First-principles data

We ran r2SCAN + SOC on C12H16N2O4S2 (#4) and found that its energy separation of the spin-split valence bands is 7 meV and its CB spin splitting is 0.00 meV.

We ran r2SCAN + SOC on Tl2PbBeCl6 (R3) and found that its energy separation of the spin-split valence bands is 0.00 meV, its valence-band spin-splitting coefficient α is 0.05 eV Å, its CB spin splitting is 59 meV and its linear spin-splitting coefficient of the conduction band is 0.26 eV Å.

When RbLiYCl5 (#15) is calculated with r2SCAN + SOC, the energy separation of the spin-split valence bands is 0.00 meV, the valence-band spin-splitting coefficient α is 0.00 eV Å, the CB spin splitting is 0.00 meV and the linear spin-splitting coefficient of the conduction band is 0.00 eV Å.

We ran r2SCAN + SOC on ZnGe2F6 (C2/c) and found that its energy separation of the spin-split valence bands is 0.00 meV, its valence-band spin-splitting coefficient α is 0.00 eV Å, its CB spin splitting is 0.00 meV and its linear spin-splitting coefficient of the conduction band is 0.00 eV Å.

When CuAuBr4 (C2/c) is calculated with r2SCAN + SOC, the energy separation of the spin-split valence bands is 0.00 meV, the valence-band spin-splitting coefficient α is 0.00 eV Å, the CB spin splitting is 0.00 meV and the linear spin-splitting coefficient of the conduction band is 0.00 eV Å.

We ran r2SCAN + SOC on Cs5S3 (#87) and found that its energy separation of the spin-split valence bands is 0.00 meV, its valence-band spin-splitting coefficient α is 0.00 eV Å, its CB spin splitting is 0.00 meV and its linear spin-splitting coefficient of the conduction band is 0.00 eV Å.

We ran r2SCAN + SOC on Na2MgSiSe4 (I-4) and found that its energy separation of the spin-split valence bands is 62 meV, its valence-band spin-splitting coefficient α is 0.07 eV Å and its CB spin splitting is 0.00 meV.

We ran r2SCAN + SOC on C14H13F2N3O2S (#2) and found that its energy separation of the spin-split valence bands is 0.00 meV, its valence-band spin-splitting coefficient α is 0.00 eV Å, its CB spin splitting is 0.00 meV and its linear spin-splitting coefficient of the conduction band is 0.00 eV Å.